Rb2PdI2Br4 (I4/mmm) by r2SCAN+rVV10 → cell volume (18 atoms) 601.2 Å³
HfSi2O6 (C2) by LDA → cell volume (18 atoms) 264.0 Å³
Pb2TeO5 (C2/c) by HSE06 → volume of the unit cell (Z = 4) 478.1 Å³, volume per atom 14.94 Å³
LaPd3O4 (Pm-3n) by r2SCAN → unit-cell volume 206.9 Å³, number of atoms in the cell 16
ordered In0.5Al0.5F3 (R-3) by r2SCAN → cell volume V (hexagonal axes) 300.2 Å³, number of atoms in the cell 24
Ti3RhC2 (P63/mmc) by r2SCAN → volume of the conventional unit cell 142.3 Å³, number of formula units Z 2
TiWAl10 (P312) by PBEsol (remark: doubtful) → conventional cell volume (Z = 1) 186.3 Å³
Hg2P2Se6 (C2/m) by r2SCAN+rVV10 → unit-cell volume (20 atoms) 543.0 Å³
Ta4Nb3Ti (P4/mmm) by r2SCAN → volume of the conventional unit cell (8 atoms) 143.2 Å³, volume per atom 17.89 Å³
InAl5AsSb5 (P3m1) by PBEsol → conventional cell volume (12 atoms) 346.6 Å³
MgSnSi2Sb4 (I-4) by r2SCAN (remark: doubtful: it relaxed to a cell whose proportions differ from the given one's by over 8%) → cell volume 493.2 Å³, number of formula units Z 2
BaOsF6 (R-3m) by SevenNet-0 (machine-learned potential) → unit cell volume (hexagonal axes) 374.3 Å³, number of atoms in the cell 24, volume per atom 15.60 Å³
Li3Ag3F13 (P-1) by r2SCAN → volume of the conventional unit cell (19 atoms) 241.7 Å³
LiCdTeBr (Pmn21) by r2SCAN → conventional cell volume 250.2 Å³, number of formula units Z 2, volume per atom 31.27 Å³
HfPo2Te3 (Cmcm) by vdW-DF-cx → cell volume 814.3 Å³, number of atoms in the cell 24
FeSi-type ruthenium monosilicide by PBEsol → conventional cell volume 103.2 Å³, number of formula units Z 4
monoclinic niobium ditelluride by optB86b-vdW → unit cell volume 471.2 Å³, number of atoms in the cell 18, volume per atom 26.18 Å³
RbBrF (I4/mmm) by SevenNet-l3i5 (machine-learned potential) → cell volume V 342.7 Å³, number of formula units Z 4
PdAg2 (I4/mmm) by r2SCAN+rVV10 → volume of the conventional unit cell (6 atoms) 96.54 Å³
Ba2AgSi (R3m) by optB86b-vdW → volume of the unit cell (hexagonal axes, 12 atoms) 467.6 Å³
GeSi2O6 (C2) by PET-OMAD-S (machine-learned potential) → unit cell volume 235.8 Å³, number of formula units Z 2
V2TaMoS8 (P-6m2) by PBE+D3(BJ) → volume of the unit cell 208.6 Å³, number of formula units Z 1
BST50 (Amm2) by PBE → unit cell volume (20 atoms) 257.8 Å³, volume per atom 12.89 Å³
Sn8SiC (Imm2) by LDA → cell volume V 549.0 Å³, number of formula units Z 2
iron(II) sulfide (I-4m2) by LDA (remark: doubtful: the cells may be in different spin or electronic states, so their differences needn't come from the stated change) → cell volume V (Z = 2) 56.99 Å³
Zr2SbN (P63/mmc) by r2SCAN+rVV10 → cell volume (Z = 2) 138.7 Å³, volume per atom 17.34 Å³
Au6ZnGa2 (C2/m) by r2SCAN → unit cell volume (18 atoms) 319.3 Å³
Mg2Al2S2Se3 (P-3m1) by r2SCAN+D3(BJ) → conventional cell volume 196.3 Å³, number of atoms in the cell 9
Pd4Co4Si3Ge (I4mm) by HISS (remark: doubtful: a missing or small moment may come from starting with too little spin, or none) → cell volume (24 atoms) 298.2 Å³
Ba2InSbSe5 (Cmc21) by r2SCAN+rVV10 → cell volume 1077 Å³, number of atoms in the cell 36
Li2HfTiPd2In2 (P-4m2) by r2SCAN → unit-cell volume (8 atoms) 131.4 Å³
UOsGa5 (P4/mmm) by r2SCAN → cell volume 127.2 Å³, number of atoms in the cell 7